First-principles data

## amorphous 43.9Al2O3–56.1ZrO2 (mol%)
r²SCAN+rVV10 results
remark: a learned potential made the glass
density ρ: 4.255 g/cm³
Young modulus: 144.168 GPa
average cation coordination: 5.347
average bond distance: 1.962 Å
E_form: -3.407 eV atom⁻¹

## cubic MgPd(100) deposited on tetragonal BaMoO4(001)
r²SCAN+rVV10 results
minimum atom–atom distance between film and substrate: 2.03 Å
interface dipole potential: 0.41 eV

## YSc5 (space group Cm)
r2SCAN results
local magnetic moment on Y: 0.32 μ_B

## AlAu5Cu2 (space group No. 55), (201) face
r2SCAN results
vacuum work function: 5.03 eV

## AuCo2Te4 (space group No. 227)
r2SCAN results
3d orbital population per Co atom (occupied states): 8.0
centre of gravity of the occupied Co 3d states with respect to the Fermi energy: -1.70 eV
5d orbital population per Au atom (occupied states): 9.7
centre of gravity of the occupied Au 5d states with respect to the Fermi energy: -4.63 eV
5s orbital population per Te atom (occupied states): 1.8
centre of gravity of the occupied Te 5s states with respect to the Fermi energy: -11.84 eV

## Fe2TaHf (space group No. 225)
r2SCAN results
elastic stiffness constant C11: 326 GPa
elastic stiffness constant C12: 114 GPa
elastic stiffness constant C44: 58.6 GPa

## open-framework silicon (Si24)
r²SCAN shifted to the HSE06 gap results
long-wavelength index of refraction: 3.33
high-frequency dielectric constant: 11.1
589 nm refractive index: 3.85
Δn (long-wavelength limit): 0.276
birefringence at 589 nm: 0.390
E_onset (direct absorption, α = 1/μm): 1.89 eV
expt.: Si (Fd-3m): electronic permittivity 11.7 (from n squared); Si (diamond, Fd-3m): refractive index 3.4 (300 K)

## TaNb2Al (space group P4/mmm), (110) surface, 11.9 Å film
r2SCAN results
vacuum work function: 4.75 eV

## orthorhombic CaBr2(010)/tetragonal SnO2(110)
r²SCAN+rVV10 with HSE06 band edges results
VBO (CaBr2 − SnO2): 1.12 eV
CBO (CaBr2 − SnO2): 4.15 eV

## Ag2NaPSe4 (space group No. 121)
r2SCAN results
r2SCAN band gap before spin-orbit correction: 0.87 eV

## orthorhombic perovskite bismuth indate (space group No. 33), +2.4% biaxial strain in the (001) plane
HSE06+BSE results
n_BSE(589 nm): 2.580

## amorphous Fe57Si20P18B5
r2SCAN results
remark: a learned potential made the glass
vibrational specific heat (harmonic, T = 100 K): 0.247 J/(g K)
vibrational specific heat (harmonic, T = 150 K): 0.361 J/(g K)
vibrational specific heat (harmonic, T = 200 K): 0.430 J/(g K)
vibrational specific heat (harmonic, T = 250 K): 0.472 J/(g K)
vibrational specific heat (harmonic, T = 300 K): 0.498 J/(g K)
vibrational specific heat (harmonic, T = 400 K): 0.528 J/(g K)

## NbKOBr4 (space group No. 5)
r²SCAN+rVV10 results
c-axis electron effective mass: 0.85 m₀
electron effective mass along [010]: 7.4 m₀
electron effective mass perpendicular to the bc plane: 25 m₀

## FeMnY2Ge2C (space group No. 8)
r2SCAN results
elastic stiffness constant C44: 88.2 GPa
elastic stiffness constant C55: 63.3 GPa
elastic stiffness constant C66: 60.9 GPa
elastic stiffness constant C15: 7.8 GPa
elastic stiffness constant C25: 7.9 GPa
elastic stiffness constant C35: -21.6 GPa

## C8H10ClNO3 (space group No. 2)
HSE06 results
calculated band gap: 3.74 eV

## Ga4Ge3O12 (space group No. 12), temperature: 300
r2SCAN results
κ_L along c at 300 K (r2SCAN-BTE): 11.22 W/(m K)